DFT results

We ran GGA-PBEsol on Cd2MgS2Te (space group Imm2) (remark: doubtful) and found that its hole effective mass m_h* harmonically averaged over directions is 0.327 m₀. When CrYbO₃ (space group Pnma) is calculated with r²SCAN, the magnetic moment per atom is 0.00 μB/atom.